First-principles data

Compound; Space group; System; Method; Remark; Lattice thermal conductivity [W m⁻¹ K⁻¹]; Lattice thermal conductivity κ_pure of isotopically pure material [W m⁻¹ K⁻¹]; Lattice thermal conductivity including grain-boundary scattering (100 nm grains) [W m⁻¹ K⁻¹]; Lattice heat diffusivity [mm²/s]; Volumetric heat capacity at constant volume [MJ/(m³ K)]; Heat-capacity-weighted phonon–phonon linewidth in per cent of frequency
Na5Pr4Ge4O16F; I-4, No. 82; at 300 kelvin; r2SCAN; -; 1.2; 1.2; 1.1; 0.51; 2.37; 4.9
cubic barium ruthenium trioxide; -; at 600 kelvin; r2SCAN; "metallic, and in good metals electrons carry most of the heat; the lattice part leaves out scattering by electrons, so may be too high"; 3.5; 3.6; 3.0; 1.2; 3.05; 6.8